Computed values

compound & space group & system & theory & result \\
\hline
SrLa₂Te₃ & P3̄m1, No. 164 & - & r²SCAN+rVV10 & Fermi-level DOS projected onto Sr 4d orbitals (per eV per Sr atom) 0.24; Fermi-level DOS projected onto La 5d orbitals (per eV per La atom) 0.87; Fermi-level DOS projected onto La 4f orbitals (per eV per La atom) 0.20; Fermi-level DOS projected onto Te 5s orbitals (per eV per Te atom) 0.002; Fermi-level DOS projected onto Te 5p orbitals (per eV per Te atom) 0.042 \\
GeO₂ (germanium oxide) & Pnma, No. 62 & - & PBEsol & lowest optical phonon frequency at Γ (imaginary shown as negative) 55.73 cm-1 \\
K₂NaInBr₄ & P2/m, No. 10 & - & r²SCAN+rVV10 & hole effective mass at 3° from the normal to the ab plane 1.1 m₀; hole effective mass along the b axis 5.3 m₀; valence-band hole effective mass at an angle of 3° to a 6.3 m₀ \\
FeCo₂ & C2/m, No. 12 & - & r2SCAN & Fe magnetic moment 2.97 μ_B \\
SnCd₃S₄ & Pm, No. 6 & - & PET-OMat-S (machine-learned potential) & lowest optical phonon frequency at Γ (imaginary shown as negative) 32.28 cm-1 \\
Zr₂SiO₆ & P2/c, No. 13 & - & r2SCAN & cell volume per atom 12.0 A^3/atom \\
Fe₃O₂(BO₃) & Pnma, No. 62 & - & r²SCAN+U & net spin moment 0.00 μ_B/atom \\
Ag₂TiSnS₄ & Pmn2₁, No. 31 & - & r2SCAN & Ti–S nearest-neighbor distance 2.25 Å; Ag–S nearest-neighbor distance 2.57 Å; Sn–S nearest-neighbor distance 2.62 Å \\
Co₃Ir & I4/mmm, No. 139 & - & r²SCAN + SOC & MCA constant 10.9 MJ/m³; magnetic anisotropy ΔE 1.1 meV per magnetic atom; magnetic anisotropy field HK 17 T; hardness parameter κ 2.23; BH_max limit 547 kJ/m³; magnetization due to electron spin 1.66 T \\
Y₂ScH₃O₃ & Imm2, No. 44 & - & an optimally tuned hybrid with spin-orbit coupling & theoretical energy gap 5.61 eV \\
Pd3Ni3Ag2AuSn6 & R3 & +2% biaxial strain in the (10-10) plane & r2SCAN & unit-cell edge length c 16.82 Å; density ρ 9.730 g/cm3; nearest-neighbor distance averaged over all atoms 2.673 Å; minimum first-shell distance around Ag 2.769 Å; largest Ag–ligand distance in the first coordination shell 3.083 Å; relative change in the (101̄0) interplanar spacing -2.007 % \\
Nd₃S₂Br₅ & Pnma, No. 62 & - & r²SCAN+rVV10 & average electron effective mass 2.00 m₀ \\
AgCrSe₂ (silver chromium diselenide) & R3m, No. 160 & - & r2SCAN & mean Bader atomic volume of silver 19.9 Å3; mean Bader atomic volume of chromium 10.7 Å3; mean Bader atomic volume of selenium 24.7 Å3 \\
tetragonal spinel nickel rhodite & - & O-site As (AsO), 1 in 16 & r2SCAN & net spin magnetization integrated over the cell 6.984 μ_B; largest local spin magnetic moment μ_spin 1.586 μ_B \\
Sr₂Ti₆O₁₁N₂ & Cm, No. 8 & - & HSE06 & theoretical energy gap 3.62 eV \\
La₂NbRh₄As₃ & P4̄m2, No. 115 & - & r2SCAN & second-order elastic constant C11 226 GPa; second-order elastic constant C12 94.9 GPa; second-order elastic constant C13 119 GPa; second-order elastic constant C33 214 GPa; second-order elastic constant C44 56.1 GPa; second-order elastic constant C66 72.9 GPa \\